monoclinic CuBiO₂ [C2/m, no. 12]
functional: r²SCAN+SOC
remark: The undoped crystal's own electrons and holes change the coefficient by 10 μV/K or more up to 10¹⁹ per cm³ at 900 K, and the second set's often at heavier doping and lower temperature too. Those values, of which some even have their sign reversed, hang on the gap, and on giving electrons and holes the same relaxation time. r2SCAN usually makes a gap too narrow. HSE06 gives these bands a gap of 1.86 eV
thermopower of the undoped material at 600 K assuming DOS-proportional scattering: -778 μV K⁻¹
thermopower of the undoped material at 900 K assuming DOS-proportional scattering: -508 μV K⁻¹